Cu7RuV8O32 (P1) / HSE06+D3 / volume of the unit cell 502.6 Å³ / number of formula units Z 1
La2Sr2Zn (Fmmm) / r²SCAN / unit-cell volume 808.8 Å³ / number of formula units Z 4
AgYS2 (R3m) / PBEsol / unit cell volume (hexagonal axes, Z = 3) 272.4 Å³
ScCoGa3 (Pm-3m) / r²SCAN / cell volume (Z = 3) 225.6 Å³ / volume per atom 15.04 Å³
Cs2LiTlCl6 (Fm-3m) / r²SCAN / cell volume 1133 Å³ / number of atoms in the cell 40
Y2CdSe4 (Cmc2_1) / r2SCAN+rVV10 / volume of the conventional unit cell 709.0 Å³ / number of atoms in the cell 28
BaCaCuGa (R3m) / PET-OMat-S (machine-learned potential) / unit cell volume (hexagonal axes) 389.5 Å³ / number of formula units Z 3
LuSi (Cmcm) / HSE06+D3 / volume of the conventional unit cell 153.4 Å³ / number of atoms in the cell 8